K2BaC2O6 (space group No. 166) by r2SCAN -> energy above hull (E_hull) 36 meV atom⁻¹, cohesive energy of the solid 5.40 eV atom⁻¹, mass density 3.12 g/cm3
RuZnKCl6 (space group No. 149) by r2SCAN+rVV10 -> energy above hull (E_hull) 31 meV atom⁻¹, cohesive energy of the solid 3.25 eV atom⁻¹, mass density 3.02 g/cm3